DFT results

compound & symmetry & method & result \\
\hline
Eu3Pt13B2 & P6/mmm & r²SCAN+rVV10 & cell volume V 304.7 Å³; number of atoms in the cell 18 \\
Sc3InNb4(PO4)8(SO4)4 & P1 & r²SCANh & volume of the conventional unit cell 985.3 Å³; number of formula units Z 1; volume per atom 14.49 Å³ \\
HgCd2Mg3S6 & C2/m, monoclinic & PBEsol & unit-cell volume (Z = 2) 573.6 Å³; volume per atom 23.90 Å³ \\
WMoPt2 & I4/mmm & PET-OMAD-S (machine-learned potential) & volume of the unit cell 119.5 Å³; number of atoms in the cell 8; volume per atom 14.94 Å³ \\
GeS & R3m, rhombohedral & PBE & unit cell volume (hexagonal axes) 126.5 Å³; number of formula units Z 3 \\
NiRu2 & P4/nmm, tetragonal & LDA & volume of the unit cell (Z = 2) 73.32 Å³ \\
NbTiO4 & I-4m2, tetragonal & PBEsol & unit-cell volume 145.5 Å³; number of atoms in the cell 12 \\
Be2GeSiN4 & Pc & HSE06 & unit-cell volume (16 atoms) 139.0 Å³; volume per atom 8.690 Å³ \\
Ti2GeO6 & C222, orthorhombic & rigid-ion Morse (force field) & unit cell volume (18 atoms) 332.5 Å³; volume per atom 18.47 Å³ \\
HgTe & Pnma, orthorhombic & LDA & volume of the unit cell 251.9 Å³; number of formula units Z 4 \\
LuLa3Se6 & Pnnm, orthorhombic & LAK & unit cell volume (Z = 4) 1144 Å³ \\
Pb3GeO5 & P21, monoclinic & HSE06 & unit-cell volume (Z = 2) 322.6 Å³ \\